When vacancy-ordered double perovskite cesium hexabromohafnate in Fm-3m, cubic (started as I4/m) is calculated with r²SCAN+D3(BJ), the energy relative to the Fm-3m structure is -0.01 meV/atom.
When Li2InAl in Pmma is calculated with r²SCAN, the width of the hyperbolic range of photon energy is 0.00 eV, the chroma C* is 5, the lightness L* is 83, the redness a* is 1, the yellowness b* is -5 and the least plasma energy over polarisations is 2.48 eV.
When O2 S1 Sc1 Y1 in P4mm, tetragonal is calculated with r²SCAN, the elastic constant (C11) is 204 GPa, the elastic constant (C12) is 63.8 GPa, the elastic constant (C13) is 69.7 GPa, the elastic constant (C33) is 156 GPa, the elastic constant (C44) is 16.7 GPa and the elastic constant (C66) is 83.3 GPa.
When YLuC3N6 in Cm (on the lattice of YScC3N6) is calculated with HSE06, the calculated band gap is 3.6 eV.